We ran DFT (PBEsol) on rhombohedral CdPbSSe (space group R3m) and found that its average ε∞ is 7.741 and its polarization-averaged long-wavelength refractive index is 2.782.

We ran r2SCAN meta-GGA on monoclinic lead hafnate (space group Cm) and found that its average ε∞ is 5.426 and its polarization-averaged long-wavelength refractive index is 2.329.

When tetragonal GePbS4 (space group I-4) is calculated with DFT (PBEsol) (remark: doubtful), the average ε∞ is 8.154 and the polarization-averaged long-wavelength refractive index is 2.856.

We ran DFT (PBEsol) on Mg2PbSnSe4 (space group Pmm2) (remark: doubtful) and found that its average ε∞ is 13.76 and its polarization-averaged long-wavelength refractive index is 3.709.

When monoclinic Ca3PF3 (space group P21/m) is calculated with GAM (remark: doubtful), the average ε∞ is 3.890 and the polarization-averaged long-wavelength refractive index is 1.972.

We ran r2SCAN meta-GGA on Hf2GeN4 (space group I-42d) and found that its average ε∞ is 6.867, its polarization-averaged long-wavelength refractive index is 2.621 and its double refraction (ne − no) is 0.097.

When monoclinic Mg6SSe2Te3 (space group Pm) is calculated with r2SCAN+D4, the average ε∞ is 4.627 and the polarization-averaged long-wavelength refractive index is 2.151.

When monoclinic ordered Ga2Te2.5S0.5 (space group Cm) is calculated with DFT (PBEsol) (remark: doubtful), the average ε∞ is 8.298 and the polarization-averaged long-wavelength refractive index is 2.881.